First-principles data

- Ru2PtAg (Pmmm): PET-OMAD-S (machine-learned potential) lowest optical phonon at the zone centre (negative if imaginary) 108.7 cm⁻¹, mean linear thermal expansion coefficient at 300 K 10.11 10⁻⁶/K, mean Grüneisen parameter at 300 K 2.386, heat capacity at constant pressure at 300 K 97.12 J/(mol K), entropy at 298.15 K 138.04 J/(mol K)
- hexagonal Sc₂Ni₁₂As₇ (scandium nickel arsenide) (P6̄): DFT (r2SCAN) energy above hull 0.0 meV/atom, cohesive energy 4.51 eV/atom, states at Fermi level 0.58 per eV per atom, unenhanced Sommerfeld coefficient 28.8 mJ/(mol K²), density 7.96 g/cm³
- tetragonal intermetallic RuZn₄Cd₂ (I4/mmm): PBEsol+DMFT electronic heat capacity coefficient γ 8.659 mJ/(mol K²)
- Ru2HfSi (Fm-3m): DFT (r2SCAN) vibrational entropy (50 K) 6.0 J/(mol K), vibrational entropy (100 K) 28.8 J/(mol K), vibrational entropy (200 K) 76.4 J/(mol K), vibrational entropy (298 K) 111.6 J/(mol K), vibrational entropy (600 K) 178.0 J/(mol K), vibrational entropy (1000 K) 228.4 J/(mol K)